At the r2SCAN level, TaNbO2N2 (C2/m) (evaluated at temperature T = 300 K) shows a 3rd-order/2nd-order force ratio in percent for thermal displacements with classical statistics of 13, a 100 × τ_4ph⁻¹/τ_total⁻¹ for heat-carrying modes of 7 and a percentage of lattice thermal conductivity from wave-like tunnelling of 5.